Simulation summary

According to r2SCAN meta-GGA, Be<sub>2</sub>TeO (P-4m2) (remark: doubtful: the cell and its end members may not have kept one structure) has a mixing enthalpy with respect to F-43m BeTe and F-43m BeO of 761.1 meV/atom.